Computed values

## CdRh2Fe (No. 123)
PBEsol+DMFT at 600 K with a fixed double counting, paramagnetic results
band gap of the paramagnetic state from DMFT: 0.0 eV
largest instantaneous local magnetic moment along one axis from DMFT: 3.09 Bohr magnetons
maximum persistent local magnetic moment along one axis in the paramagnetic state (DMFT): 2.93 Bohr magnetons

## Mn4TiZr (No. 160), double counting: fixed, bands: pbesol, kelvin: 600
PBEsol+DMFT at 600 K with a fixed double counting, paramagnetic results
band gap of the paramagnetic state from DMFT: 0.0 eV
correlation-induced mass enhancement calculated with DMFT: 2.77
DMFT electronic specific heat coefficient per formula unit: 92.8 mJ/(mol K²)
long-time local moment from DMFT: 1.55 Bohr magnetons
instantaneous local moment from dynamical mean-field theory: 2.58 Bohr magnetons

## Cu3RhTi8 (No. 123)
PBEsol+DMFT at 600 K with a fixed double counting, paramagnetic results
band gap of the paramagnetic state from DMFT: 0.0 eV
correlation-induced mass enhancement calculated with DMFT: 1.14
DMFT electronic specific heat coefficient per formula unit: 14.2 mJ/(mol K²)
instantaneous local moment from dynamical mean-field theory: 1.67 Bohr magnetons
long-time local moment from DMFT: 0.08 Bohr magnetons

## VCo2O6 (No. 162), double counting: following, bands: pbesol, kelvin: 600
PBEsol+DMFT at 600 K, paramagnetic results
band gap of the paramagnetic state from DMFT: 0.0 eV
maximum persistent local magnetic moment along one axis in the paramagnetic state (DMFT): 0.36 Bohr magnetons
largest instantaneous local magnetic moment along one axis from DMFT: 1.39 Bohr magnetons

## VTi3Mg4N8 (No. 166), double counting: fixed, bands: r2scan, kelvin: 600
r²SCAN+DMFT at 600 K with a fixed double counting, paramagnetic results
band gap of the paramagnetic state from DMFT: 0.0 eV
maximum persistent local magnetic moment along one axis in the paramagnetic state (DMFT): 0.62 Bohr magnetons
largest instantaneous local magnetic moment along one axis from DMFT: 1.68 Bohr magnetons

## MnNb2 (No. 65), double counting: fixed, bands: r2scan, kelvin: 600
r²SCAN+DMFT at 600 K with a fixed double counting, paramagnetic results
band gap of the paramagnetic state from DMFT: 0.0 eV
maximum persistent local magnetic moment along one axis in the paramagnetic state (DMFT): 1.05 Bohr magnetons
largest instantaneous local magnetic moment along one axis from DMFT: 2.36 Bohr magnetons

## AlRu2Y2 (No. 71)
r²SCAN+DMFT at 600 K with a fixed double counting, paramagnetic results
band gap of the paramagnetic state from DMFT: 0.0 eV
correlation-induced mass enhancement calculated with DMFT: 1.08
DMFT electronic specific heat coefficient per formula unit: 7.9 mJ/(mol K²)
largest instantaneous local magnetic moment along one axis from DMFT: 1.43 Bohr magnetons
maximum persistent local magnetic moment along one axis in the paramagnetic state (DMFT): 0.07 Bohr magnetons

## NbHfC2 (No. 166), j: 0.0, double counting: fixed, bands: r2scan, kelvin: 600
r²SCAN+DMFT at 600 K with J = 0 eV and a fixed double counting, paramagnetic results
band gap of the paramagnetic state from DMFT: 0.0 eV
correlation-induced mass enhancement calculated with DMFT: 1.04
DMFT electronic specific heat coefficient per formula unit: 2.9 mJ/(mol K²)
maximum persistent local magnetic moment along one axis in the paramagnetic state (DMFT): 0.06 Bohr magnetons
largest instantaneous local magnetic moment along one axis from DMFT: 1.575 Bohr magnetons

## CoTi10As5 (No. 97)
r²SCAN+DMFT at 600 K with a fixed double counting, paramagnetic results
band gap of the paramagnetic state from DMFT: 0.0 eV
correlation-induced mass enhancement calculated with DMFT: 1.23
DMFT electronic specific heat coefficient per formula unit: 31.8 mJ/(mol K²)
instantaneous local moment from dynamical mean-field theory: 1.612 Bohr magnetons
long-time local moment from DMFT: 0.21 Bohr magnetons

## CoPd4B (C2/m), double counting: fixed, bands: pbesol, kelvin: 600
PBEsol+DMFT at 600 K with a fixed double counting, paramagnetic results
band gap of the paramagnetic state from DMFT: 0.0 eV
correlation-induced mass enhancement calculated with DMFT: 3.40
DMFT electronic specific heat coefficient per formula unit: 45.0 mJ/(mol K²)
maximum persistent local magnetic moment along one axis in the paramagnetic state (DMFT): 1.30 Bohr magnetons
largest instantaneous local magnetic moment along one axis from DMFT: 1.74 Bohr magnetons

## TiFeLa2PN3 (No. 129), j: 0.97, double counting: fixed, bands: pbesol, kelvin: 600
PBEsol+DMFT at 600 K with J = 0.97 eV and a fixed double counting, paramagnetic results
band gap of the paramagnetic state from DMFT: 0.0 eV
maximum persistent local magnetic moment along one axis in the paramagnetic state (DMFT): 0.92 Bohr magnetons
largest instantaneous local magnetic moment along one axis from DMFT: 2.08 Bohr magnetons

## Ti2MgSe4 (No. 227), j: 0.3, double counting: fixed, bands: pbesol, kelvin: 600
PBEsol+DMFT at 600 K with J = 0.3 eV and a fixed double counting, paramagnetic results
band gap of the paramagnetic state from DMFT: 0.0 eV
correlation-induced mass enhancement calculated with DMFT: 2.54
DMFT electronic specific heat coefficient per formula unit: 75.7 mJ/(mol K²)
maximum persistent local magnetic moment along one axis in the paramagnetic state (DMFT): 0.77 Bohr magnetons
largest instantaneous local magnetic moment along one axis from DMFT: 1.49 Bohr magnetons

## TiNiB3 (Cmcm)
r²SCAN+DMFT at 600 K with a fixed double counting, paramagnetic results
band gap of the paramagnetic state from DMFT: 0.0 eV
correlation-induced mass enhancement calculated with DMFT: 1.19
DMFT electronic specific heat coefficient per formula unit: 7.3 mJ/(mol K²)
largest instantaneous local magnetic moment along one axis from DMFT: 1.54 Bohr magnetons
maximum persistent local magnetic moment along one axis in the paramagnetic state (DMFT): 0.10 Bohr magnetons

## CaNi3GeO8 (R-3m), double counting: following, bands: pbesol, kelvin: 600
PBEsol+DMFT at 600 K, paramagnetic results
band gap of the paramagnetic state from DMFT: 0.0 eV
correlation-induced mass enhancement calculated with DMFT: 2.11
DMFT electronic specific heat coefficient per formula unit: 67.2 mJ/(mol K²)
maximum persistent local magnetic moment along one axis in the paramagnetic state (DMFT): 0.70 Bohr magnetons
largest instantaneous local magnetic moment along one axis from DMFT: 1.33 Bohr magnetons

## Fe2Mn (No. 227), double counting: fixed, bands: r2scan, kelvin: 600
r²SCAN+DMFT at 600 K with a fixed double counting, paramagnetic results
band gap of the paramagnetic state from DMFT: 0.0 eV
maximum persistent local magnetic moment along one axis in the paramagnetic state (DMFT): 3.52 Bohr magnetons
largest instantaneous local magnetic moment along one axis from DMFT: 3.70 Bohr magnetons

## CrTiAs (No. 189), double counting: fixed, kelvin: 600
PBEsol+DMFT at 600 K with a fixed double counting, paramagnetic results
band gap of the paramagnetic state from DMFT: 0.0 eV
correlation-induced mass enhancement calculated with DMFT: 2.50
DMFT electronic specific heat coefficient per formula unit: 16.4 mJ/(mol K²)
long-time local moment from DMFT: 1.50 Bohr magnetons
instantaneous local moment from dynamical mean-field theory: 2.51 Bohr magnetons